- HfNi5 (F-43m): r2SCAN average linear CTE at 1000 K 11.1 10⁻⁶/K, average linear CTE at 1300 K 11.1 10⁻⁶/K
- CaB₄S₇ (Pmn2₁), substitutional Er impurity at the Ca site (Er_Ca), in the growth that favours it most: r2SCAN with HSE06 band edges energy of formation for net charge +1 with the electron chemical potential at the VBM -0.56 eV, energy of formation for net charge -1 with the electron chemical potential at the VBM 4.77 eV, energy of formation for net charge -2 with the electron chemical potential at the VBM 8.39 eV
- CaNiIn (C2/m): r2SCAN bare conduction-electron plasma energy E_p 3.82 eV, minimum unscreened ħω_p over polarizations 2.71 eV, lowest plasmon energy 11.27 eV, plasmonic FOM (−Re ε/Im ε) at 633 nm 0.41, solar absorptance α_s (opaque) 40 %, visible transmittance T_vis at a film thickness of 10 nm 34 %
- Cu₂GaAlS₄(101) slab (I4̄), S termination above Al, S and Ga, from the bulk band edges: r2SCAN E_vac − E_VBM 5.57 eV
- In3AlAs2Sb2 (Amm2), neutral Sb-on-Al antisite, 32-atom cell, from the pure elements: r2SCAN formation energy 1.60 eV
- Na₅TeO₆ (C2/m): r2SCAN Te 5s projected DOS at the Fermi level (states/eV per Te atom) 0.00, Te 5p projected DOS at the Fermi level (states/eV per Te atom) 0.001, O 2p projected DOS at the Fermi level (states/eV per O atom) 1.08
- CaSF (I4/mmm): r2SCAN stiffness coefficient c11 128 GPa, stiffness coefficient c12 38.1 GPa, stiffness coefficient c13 31.2 GPa, stiffness coefficient c33 140 GPa, stiffness coefficient c44 5.1 GPa, stiffness coefficient c66 40.7 GPa
- Li6V2OF11 (P1): HSE06 max abs(m) in V atomic spheres 1.48 Bohr magnetons, max abs(m) in O atomic spheres 0.12 Bohr magnetons
- NaZnPO₄ (P2₁/c), interstitial O (Oᵢ), in the growth that favours it most: r2SCAN with HSE06 band edges energy of formation for net charge +1 with the electron chemical potential at the VBM 2.07 eV, energy of formation for net charge 0 with the electron chemical potential at the VBM 2.88 eV, energy of formation for net charge -1 with the electron chemical potential at the VBM 5.74 eV, energy of formation for net charge -2 with the electron chemical potential at the VBM 10.05 eV
- Tl₂MoF₆ (P3̄m1): r2SCAN+U shifted to the HSE06 gap calculated optical absorption onset relative to E_g 1.89 eV, photon energy hν at the 10 per micron onset of direct absorption 5.75 eV, direct absorption coefficient at 589 nm 0.00 per μm, maximum theoretical PV efficiency for a 0.5-micrometer-thick absorber (direct absorption only) 1.3 %
- MgMnSnF₆ (P312): r2SCAN + spin-orbit coupling spin magnetization 0.45 T
- Sc₃Au₂Zn (P4/mmm): r2SCAN Sc 3d projected DOS at the Fermi level (states/eV per Sc atom) 0.84, Au 5d projected DOS at the Fermi level (states/eV per Au atom) 0.090, Zn 3d projected DOS at the Fermi level (states/eV per Zn atom) 0.015
- WMoTe₂S₂ (P6̄m2), at 600 K: r2SCAN+rVV10 frequency below which phonons contribute 50% of κ_L in 100 nm grains 89 cm-1, frequency below which phonons contribute 90% of κ_L in 100 nm grains 131 cm-1
- ScMnB4 (Pbam): r2SCAN + spin-orbit coupling magnetocrystalline anisotropy energy per unit volume 0.12 MJ/m³, E_MCA 0.039 meV per magnetic atom
- Zr₃PtC (Cmcm): r2SCAN reflectance (λ = 450 nm) 41 %, reflectance (λ = 550 nm) 53 %, reflectance (λ = 633 nm) 55 %, reflectance (λ = 650 nm) 56 %
- Rb₂OsBr₄Cl₂ (C2/m): r2SCAN+rVV10 Os-site μ_spin magnitude (incl. SOC) 1.07 Bohr magnetons